- monoclinic O5Sc2Si (space group P21/c): DFT-r2SCAN magnetic moment 0.00 μB per atom
- tetragonal B3Cr5 (space group I4/mcm): AM05 magnetic moment 0.00 μB per atom
- Li2VO(SO4)2 (space group I4cm): r2SCAN+U magnetic moment 0.00 μB per atom
- orthorhombic BiO6TeY (space group P212121): DFT-r2SCAN magnetic moment 0.00 μB per atom
- rhombohedral BaFeLi3N3 (space group R-3): DFT-r2SCAN magnetic moment 0.00 μB per atom
- trigonal CaNaNb3O18Te3 (space group P-3m1): DFT-r2SCAN magnetic moment 0.00 μB per atom
- triclinic Cl3HgV (space group P-1): r2SCAN+U+rVV10 magnetic moment 0.46 μB per atom
- Cd2NpMoO8 (space group Cmmm): r2SCAN+U magnetic moment 0.00 μB per atom
- orthorhombic Ag6Co5Cu (space group Cmmm): DFT-HSE06 magnetic moment 0.84 μB per atom
- orthorhombic CCo (space group Cmcm): r2SCAN+rVV10 magnetic moment 0.00 μB per atom
- MnCo4Ga5 (space group P4/mmm): DFT-r2SCAN magnetic moment 0.00 μB per atom
- cubic CrCs2F6Na (space group Fm-3m), (110)-oriented surface, d_slab = 12.2 Å: DFT-r2SCAN magnetic moment 0.30 μB per atom
- monoclinic GeH8O16Si3Sr4 (space group P2): DFT-r2SCAN magnetic moment 0.00 μB per atom
- tetragonal Mn2Ni3Zn (space group P4/mmm): DFT-r2SCAN magnetic moment 1.65 μB per atom
- tetragonal Co5CuTi4 (space group P4/mmm): DFT-r2SCAN magnetic moment 0.00 μB per atom
- ZnTiSn(PO4)3 (space group R3c): r2SCAN+U magnetic moment 0.06 μB per atom
- VCr2B6 (space group P6/mmm): DFT-r2SCAN magnetic moment 0.00 μB per atom
- layered perovskite O4RuSr2: B3LYP (remark: in its own antiferromagnetic order) magnetic moment 0.00 μB per atom
- Al3B2 (space group P3): DFT-r2SCAN magnetic moment 0.00 μB per atom
- MnPt2 (space group I41/amd): DFT-PBEsol magnetic moment 0.00 μB per atom
- L12 Fe3Ga (space group Pm-3m): DFT-PBEsol magnetic moment 1.71 μB per atom
- monoclinic BaCuO5Os (space group C2/c): DFT-r2SCAN magnetic moment 0.00 μB per atom
- tetragonal CuNa2SbSe4 (space group I-4): DFT-HSE06 magnetic moment 0.00 μB per atom
- orthorhombic AgCoF4 (space group Cmmm): r2SCAN+U magnetic moment 0.00 μB per atom